Computed values

With DFT-LDA, we obtain for TiZrSr2O6 (space group I4/m, No. 87) (compare: mixture) a computed band gap in LDA of 2.76 eV.
Calculations on PtRh3Y2Si4 (space group Ibam, No. 72) (compare: mixture) with DFT-LDA yield a computed band gap in LDA of 0.00 eV.
Calculations on Ni2ZnNaO4 (space group C2/m, No. 12) (compare: mixture) with DFT-LDA yield a computed band gap in LDA of 0.00 eV.